Calculated properties

crystal & symmetry & system & theory & ⟨δ⟩ relative to Ir metal [mm/s] \\
\hline
HfIr3Zn2 & Cmmm & 193Ir Mössbauer spectrum & r²SCAN & -0.41 \\
Y5Ir4Ag & P4/mmm, no. 123 & Mössbauer signal from 193Ir nuclei & r²SCAN & 1.50 \\